First-principles data

At the GFN1-xTB (tight binding) level, CuAu-ordered Ga2PAs shows a conventional cell volume (4 atoms) of 92.66 Å³.
According to r²SCAN, cubic Ni3B2 (Fm-3m) has a conventional cell volume of 1179 Å³ and a number of formula units Z of 28.
At the r2SCANh level, trigonal VBaTeO6 (P-31c) shows a conventional cell volume (18 atoms) of 266.4 Å³.
At the r²SCAN level, orthorhombic V4TaZr (Pmma) shows a conventional cell volume (Z = 2) of 188.4 Å³.